Compound	Symmetry	Theory	Remark	Result
CsKRb2Mg4As4	I4mm	PET-OMat-S (machine-learned potential)	-	volume of the conventional unit cell 716.8 Å³; number of formula units Z 2
V4Mo2Cr3	P-3m1	DFT-r2SCAN	-	unit cell volume 121.1 Å³; number of atoms in the cell 9
CdHgSe2	R3m	r2SCAN+rVV10	-	cell volume V (hexagonal axes) 346.8 Å³; number of formula units Z 3
Tl2AgICl6	C2/m	r2SCAN+rVV10	-	cell volume (Z = 2) 615.6 Å³
La8Pd9Se12	I-42d	DFT-r2SCAN	-	cell volume 2688 Å³; number of formula units Z 4
TaNiGa	F-43m	DFT-r2SCAN	-	volume of the unit cell 185.2 Å³; number of formula units Z 4
SrHg	Pm-3m	PBE+D3	-	volume of the conventional unit cell (Z = 1) 62.40 Å³
Cs2NaZnF6	Fm-3m	r2SCAN+SOC	-	volume of the conventional unit cell 658.6 Å³; number of atoms in the cell 40; volume per atom 16.46 Å³
HgTe	F-43m	DFT-r2SCAN	-	unit cell volume (8 atoms) 284.1 Å³
Ag2MgGeTe4	I-42m	r2SCAN+rVV10	-	unit cell volume 503.2 Å³; number of atoms in the cell 16
Co2AlSi2	P-3m1	DFT-HSE06	-	volume of the unit cell 59.31 Å³; number of formula units Z 1; volume per atom 11.86 Å³
CoSiN2	P63/mmc	DFT-r2SCAN	-	unit-cell volume (Z = 2) 75.89 Å³
ZrSi3S8	P-3m1	DFT (LDA)	-	unit cell volume 218.5 Å³; number of formula units Z 1
ScAlO3	R32	DFT-PBEsol	-	volume of the unit cell (hexagonal axes) 301.8 Å³; number of atoms in the cell 30; volume per atom 10.06 Å³
Sc5Ge3	P63/mcm	MACE-MPA-0 (machine-learned potential)	-	unit-cell volume 325.1 Å³; number of formula units Z 2
LaNi4Sn6	Fmm2	DFT-r2SCAN	-	cell volume 874.3 Å³; number of formula units Z 4
AlGaNb2O8	Cm	DFT-r2SCAN	-	volume of the unit cell 291.0 Å³; number of formula units Z 2
La5In	P4/mmm	HISS	-	unit cell volume 223.5 Å³; number of formula units Z 1
Ti4Mn3Ru	Pmmm	MACE-MPA-0 (machine-learned potential)	-	cell volume 109.2 Å³; number of formula units Z 1
Mo2Te3	C2/m	rev-vdW-DF2	-	unit-cell volume 496.4 Å³; number of formula units Z 4; volume per atom 24.82 Å³
RbIrTe2	P-3m1	DFT-PBEsol	-	unit cell volume 115.7 Å³; number of atoms in the cell 4
MgZnO2	R-3m	DFT-HSE06	-	volume of the unit cell (hexagonal axes) 114.6 Å³; number of atoms in the cell 12
Mg2PBr	P3m1	DFT-PBE	-	cell volume V (Z = 1) 93.56 Å³
Li2AlRhS4	P2/c	DFT-r2SCAN	-	conventional cell volume (16 atoms) 253.4 Å³
Cs4SrCaMg2Bi4	Ama2	SevenNet-0 (machine-learned potential)	doubtful: it relaxed to a cell whose proportions differ from the given one's by over 8%	unit cell volume (48 atoms) 2137 Å³
hexagonal CdTe	-	DFT-PBEsol	-	unit cell volume (4 atoms) 136.7 Å³; volume per atom 34.18 Å³
CsSmGeSe4	P212121	AM05	-	unit cell volume (28 atoms) 894.0 Å³
BaMnO2	P3121	r2SCAN+U	-	unit cell volume (12 atoms) 210.2 Å³; volume per atom 17.52 Å³
InSc3Ag2	P4/mmm	DFT-PBEsol	-	volume of the conventional unit cell 120.8 Å³; number of formula units Z 1
Hf2PtSeS3Te2	Cm	rVV10	-	unit cell volume 447.1 Å³; number of atoms in the cell 18; volume per atom 24.84 Å³
Zn4Ga5Al3O16	Pmma	DFT-r2SCAN	-	unit cell volume 560.6 Å³; number of formula units Z 2; volume per atom 10.01 Å³
Zn2TeS	R3m	r2SCAN+rVV10	-	cell volume (hexagonal axes) 283.3 Å³; number of atoms in the cell 12; volume per atom 23.61 Å³